trigonal SrCaAg₂AsP (P-3m1, #164); PBEsol; volume 22.1 Å³/atom